crystal & theory & result \\
\hline
PdAs₂(110) (Pa-3) on top of Sr₂Nb₅O₉(001) (P4/mmm), coincidence cell 2 & r2SCAN+rVV10 & work of separation 1.17 J m-2; shortest interfacial contact distance 2.77 Å; contact potential across the interface 3.51 eV \\
GaSb(110) (F-43m) on top of NaScO₂(10-14) (R-3m) & r2SCAN+rVV10 & work of separation 0.356 J m-2; shortest interfacial contact distance 1.93 Å; interface dipole 1.37 eV \\